Simulation summary

We ran HISS on V₃Se (No. 121) and found that its electronic DOS in a window of about ±0.4 eV centered on the Fermi energy is 0.482 states/eV per atom. We ran HSE06 on the neutral Te vacancy in Pd₂AuTe₆ (No. 162) (simulation box of 27 atoms) (remark: doubtful: the cells may differ in a second way, such as a distortion that only some of them made, so their differences needn't come from the stated change) and found that its electronic DOS in a window of about ±0.4 eV centered on the Fermi energy is 0.339 states/eV per atom.